Calculated properties

r2SCAN meta-GGA run on Ag2GaBSe4 in I-4, #82 finished: unit cell volume = 351.4 Å³, number of formula units Z = 2
HISS run on Ga2SeSTe in Cc finished: unit cell volume (Z = 4) = 546.0 Å³